Q: What does PET-OMAD-S (machine-learned potential) give for GaScN2 (Cm) (-2% uniaxial strain along [010])?
A: The lowest zone-centre optic mode frequency (negative when imaginary) is 130.6 1/cm.

Q: What does DFT (PBEsol) give for LaAu2Zn2 (I4/mmm) (+1.5% uniaxial strain along [001])?
A: The lowest zone-centre optic mode frequency (negative when imaginary) is 58.80 1/cm.

Task: estimate the PET-OMat-S (machine-learned potential) result for Ag3Co5 (Pmm2).
Answer: lowest zone-centre optic mode frequency (negative when imaginary) 49.97 1/cm

Q: What does DFT (PBEsol) give for dichromium trisulfide (R-3c)?
A: The lowest zone-centre optic mode frequency (negative when imaginary) is 165.9 1/cm.

Q: What does r2SCAN meta-GGA give for V5Co (Cmmm)?
A: The lowest zone-centre optic mode frequency (negative when imaginary) is 145.2 1/cm.

Task: estimate the r2SCAN meta-GGA result for AuInTe2 (P1) (-0.8% biaxial strain in the (001) plane).
Answer: lowest zone-centre optic mode frequency (negative when imaginary) 23.17 1/cm

Q: What does DFT (PBEsol) give for GaY2La (Pmm2)?
A: The lowest zone-centre optic mode frequency (negative when imaginary) is 84.39 1/cm.

Task: estimate the DFT (PBEsol) result for Al2Cu3Ag2 (C2/m) (-1% uniaxial strain along [001]).
Answer: lowest zone-centre optic mode frequency (negative when imaginary) 83.24 1/cm

Task: estimate the r2SCAN meta-GGA result for AlIn3As2Sb2 (Cmm2) (-0.5% uniaxial strain along [010]).
Answer: lowest zone-centre optic mode frequency (negative when imaginary) 45.63 1/cm

Q: What does SevenNet-0 (machine-learned potential) give for MgLiN3O6 (R3m)?
A: The lowest zone-centre optic mode frequency (negative when imaginary) is 76.37 1/cm.

Task: estimate the optB88-vdW result for half-Heusler PtHfGe (F-43m).
Answer: lowest zone-centre optic mode frequency (negative when imaginary) 169.3 1/cm

Task: estimate the PET-OMAD-S (machine-learned potential) result for Al2GaScN4 (Cmmm) (-0.75% uniaxial strain along [100]).
Answer: lowest zone-centre optic mode frequency (negative when imaginary) 193.1 1/cm

Q: What does r2SCAN+D3(BJ) give for PtS2Cl6 (P-1) (at 6 GPa)?
A: The lowest zone-centre optic mode frequency (negative when imaginary) is 76.85 1/cm.

Q: What does PET-MAD-S 1.6+D3(BJ) (machine-learned potential) give for sulfur(IV) oxide (P1) (at 0.5 GPa)?
A: The lowest zone-centre optic mode frequency (negative when imaginary) is 65.34 1/cm.

Q: What does r2SCAN meta-GGA give for PdOsSb (F-43m)?
A: The lowest zone-centre optic mode frequency (negative when imaginary) is 167.6 1/cm.

Task: estimate the MACE-MPA-0 (machine-learned potential) result for IrRuGe2 (P4/mmm).
Answer: lowest zone-centre optic mode frequency (negative when imaginary) 48.52 1/cm